Computed values

Within r²SCAN, EuIF (P4/nmm) is found to have a unit cell volume of 163.4 Å³ and a number of formula units Z of 2.
Ag2PbTe3 (Imm2) was studied in SOGGA, where its unit cell volume (Z = 2) equals 394.4 Å³ and its volume per atom equals 32.87 Å³.
NiVO<sub>3</sub>F (#11) was studied in PBE+U, where its unit cell volume (12 atoms) equals 129.2 Å³.
Within PET-OMAD-S (machine-learned potential), BaTiF6 (R-3m) is found to have a unit cell volume (hexagonal axes, 24 atoms) of 340.5 Å³.
Within optB86b-vdW, TiZrGe (#46) is found to have a unit cell volume (Z = 4) of 217.5 Å³.
Within r²SCAN, NaLaGe<sub>4</sub> (#164) is found to have a unit cell volume (6 atoms) of 145.6 Å³ and a volume per atom of 24.26 Å³.
GeS (Cmc21) was studied in r²SCAN+D4, where its unit cell volume equals 173.1 Å³ and its number of atoms in the cell equals 8.
Within r²SCAN+rVV10, NaLi<sub>11</sub>CuAu<sub>5</sub>Sn<sub>6</sub> (#156) is found to have a unit cell volume of 405.6 Å³ and a number of formula units Z of 1.
Within r²SCAN, Ca<sub>6</sub>Cu<sub>2</sub>Al (#71) is found to have a unit cell volume (Z = 4) of 1055 Å³.
Sr<sub>2</sub>CuO<sub>4</sub> (#139) was studied in r²SCAN, where its unit cell volume (14 atoms) equals 181.4 Å³.
Within PBEsol, SrMg2BiSb (Cmcm) is found to have a unit cell volume (Z = 4) of 587.6 Å³.
CaGa2O4 (Fd-3m) was studied in r²SCAN+rVV10, where its unit cell volume equals 651.3 Å³, its number of atoms in the cell equals 56 and its volume per atom equals 11.63 Å³.